Calculated properties

Q: What does GFN1-xTB (tight binding) give for B₅AlN₄P₂ (space group R3, no. 146)?
A: The cell volume V (hexagonal axes, 36 atoms) is 330.8 Å³.

Task: estimate the r²SCAN result for TaW₂Mo₅ (space group I4/mmm, no. 139).
Answer: volume of the conventional unit cell (16 atoms) 254.8 Å³